Calculated properties

Sc6Pd5Si (Cmmm) by r2SCAN -> energy width ΔE of the hyperbolic window 0.00 eV, avg. Im ε_inter for λ from 800 to 2500 nm 29
orthorhombic Bi₅Au₆ (Cmmm, No. 65) by r2SCAN -> energy width ΔE of the hyperbolic window 0.00 eV, avg. Im ε_inter for λ from 800 to 2500 nm 48
tetragonal InPd₂Zr₃ (P4/mmm, No. 123) by r2SCAN -> energy width ΔE of the hyperbolic window 0.00 eV, avg. Im ε_inter for λ from 800 to 2500 nm 44
SrPdAuSi2 (I-4m2) by r2SCAN -> energy width ΔE of the hyperbolic window 0.00 eV, avg. Im ε_inter for λ from 800 to 2500 nm 21
Y2NiAl7 (I41md) by r2SCAN -> energy width ΔE of the hyperbolic window 0.00 eV, avg. Im ε_inter for λ from 800 to 2500 nm 44
tetragonal Sn₄AuPt₃Ba₂ (P-4m2, No. 115) by r2SCAN -> energy width ΔE of the hyperbolic window 0.00 eV, avg. Im ε_inter for λ from 800 to 2500 nm 33
MnNi3Zn4 (Immm) by r2SCAN -> energy width ΔE of the hyperbolic window 0.00 eV, avg. Im ε_inter for λ from 800 to 2500 nm 46
tetragonal SnZnPt₂Ba (I-4m2, No. 119) by r2SCAN -> energy width ΔE of the hyperbolic window 0.00 eV, avg. Im ε_inter for λ from 800 to 2500 nm 28